Calculated properties

compound & symmetry & system & theory & remark & result \\
\hline
Ca₂Cd₃O₅ & C2/m, #12 & - & hybrid DFT (HSE06) & - & theoretical smallest valence-to-conduction band separation at the same k-point 2.75 eV; theoretical electronic band gap E_g with SOC included 2.31 eV \\
wurtzite GaN & - & Li dopant on a Ga site neighboring a Li dopant on a Ga site & hybrid DFT (HSE06) & the host may rearrange around Li_Ga–Li_Ga(0); the host may rearrange around Li_Ga–Li_Ga(-1) & ε(0/−) − E_v 1.30 eV; E_c − ε(0/−) 1.90 eV \\
CaLaCoNbO6 & Pc & at 600 K & r2SCAN+U & - & a-axis lattice thermal conductivity 1.9 W/(m·K); lattice thermal conductivity κ_l in the b direction 1.7 W/(m·K); phonon thermal conductivity parallel to c 1.9 W/(m·K) \\
BaSc₂F₈ & C2, #5 & - & DFT (r2SCAN) & - & average volume of barium atoms by Bader partitioning 24.6 Å³; average volume of scandium atoms by Bader partitioning 8.2 Å³; average volume of fluorine atoms by Bader partitioning 15.2 Å³ \\